DFT results

Q: What does DFT-PBEsol give for La2Pd4PtAu3Ag2 (Pm)?
A: The atomic volume is 18.6 Å^3/atom.

Task: estimate the DFT (LDA) result for a two-dimensional (2D) nanosheet of V2Te3 (C2/m) (1L).
Answer: E_vac − E_F 4.84 eV